{"formula": "vanadium dibromide (VBr₂)", "sg": "P3̄m1", "xc": "PBEsol", "remark": "not the ground state", "magnetic moment per formula unit [μB]": 3.0}
{"formula": "LiPd₂H₂", "sg": "P3̄m1", "xc": "r²SCAN", "total spin moment [μB per formula unit]": 0.00}
{"formula": "BaPb₃Cl₈", "sg": "Pm3̄m", "xc": "r2SCAN+rVV10", "total magnetic moment [μB per formula unit]": 0.00}
{"formula": "Rb₂HgSe₂", "sg": "Ibam", "xc": "r2SCAN+rVV10", "total spin moment per formula unit [μB]": 0.00}